Compound & Space group & Functional & Conventional cell volume [Å³] & Number of formula units Z \\
\hline
SiC₂N₄ & Pn-3m, no. 224 & DFT (r2SCAN) & 293.1 & 2 \\